Compound & Symmetry & Method & B_0 [GPa] \\
\hline
orthorhombic Mn4La2Ba2O11 & #65 & r2SCAN+U & 146 \\
cubic W4ZrSc & #216 & DFT (r2SCAN) & 207 \\